First-principles data

Crystal  Symmetry  Method  Calculated electronic band gap [eV]
CaAlF5  P212121  HSE  9.8
Ir3 Pt3 Rh2  C222  HISS  0.0
Cs2 O7 P2 Sr1  C2/c  HSE  6.7
TiV2S4Se2  P-3m1  HISS  0.0